{"compound": "europium oxyiodide", "space_group": "P4/nmm", "method": "r2SCAN+rVV10", "reflectance (450 nm) [%]": 13, "reflectance (550 nm) [%]": 12, "reflectance (633 nm) [%]": 10, "reflectance (650 nm) [%]": 9}
{"compound": "Cd₂ZnTe₂Se", "space_group": "Cmc2₁", "method": "r2SCAN+rVV10 and r2SCAN", "strongest infrared line [cm-1]": 168, "strongest infrared line's intensity [km/mol]": 203, "total infrared intensity [km/mol]": 848, "highest polar longitudinal frequency [cm-1]": 223}
{"compound": "Ca2Ge3O8", "space_group": "C2/m", "system": "interstitial H", "method": "HSE06", "transition level above valence band (+1/-1) [eV]": 4.35, "transition level below conduction band (+1/-1) [eV]": 0.71}
{"compound": "ZnGa₃Al₂", "space_group": "P1̄", "method": "r2SCAN", "field gradient Vzz (Zn) [×10²¹ V/m²]": -2.12, "field gradient's asymmetry (Zn)": 0.80, "quadrupole coupling size (Zn) [MHz]": 6.24, "highest NQR line (Zn) [MHz]": 1.70, "field gradient Vzz (Al) [×10²¹ V/m²]": -0.87, "field gradient's asymmetry (Al)": 0.42}
{"compound": "La₃Rh₄In₂", "space_group": "C2/m", "method": "r2SCAN", "remark": "elastically unstable", "density [g/cm³]": 8.58}
{"compound": "CaMn2Ga9", "space_group": "P6/mmm", "method": "r2SCAN", "states at the Fermi level per eV per atom of its element (Ca 3d)": 0.13, "states at the Fermi level per eV per atom of its element (Mn 3d)": 0.85, "states at the Fermi level per eV per atom of its element (Ga 4s)": 0.028, "states at the Fermi level per eV per atom of its element (Ga 4p)": 0.23}
{"compound": "Y6Ge2AsTe3", "space_group": "C2/m", "method": "r2SCAN+rVV10", "resistivity times mean free path along worst axis [×10⁻¹⁶ Ω m²]": 46.7}
{"compound": "La4InTe3", "space_group": "I4/mmm", "method": "r2SCAN+rVV10", "shear modulus [GPa]": 28.6, "Young's modulus [GPa]": 73.3, "Poisson ratio": 0.28, "density [g/cm³]": 6.40, "hydrostatic bulk modulus [GPa]": 55.5, "universal anisotropy index": 2.8}
{"compound": "Ca₂SnO₄(010)/CeO₂(111) interface", "method": "r2SCAN+rVV10 with HSE06 band edges", "valence offset (film less substrate) [eV]": 0.203, "conduction offset (film less substrate) [eV]": 1.20}
{"compound": "Cr₂Rh₃Ir₃", "space_group": "P6̄m2", "method": "r2SCAN", "remark": "metallic, and in good metals electrons carry most of the heat", "bulk over shear modulus": 1.93, "longitudinal sound speed [km/s]": 5.47, "transverse sound speed [km/s]": 3.03, "mean sound speed [km/s]": 3.37, "Debye temperature [K]": 421, "minimum lattice thermal conductivity [W/(m K)]": 1.1}
{"compound": "Al(110) contact to 1L-GaSe", "method": "r2SCAN+rVV10 with HSE06 band edges", "remark": "this method failed a lab check: a barrier's change between two contacts, against spectra", "electron barrier [eV]": 0.639, "hole barrier [eV]": 2.349}
{"compound": "I4/mmm Gd2BiO2(101) on Pmn21 WTe2(001)", "method": "r2SCAN+rVV10", "work of separation [J/m²]": 0.67, "shortest distance across [Å]": 3.00, "contact potential [eV]": -2.57}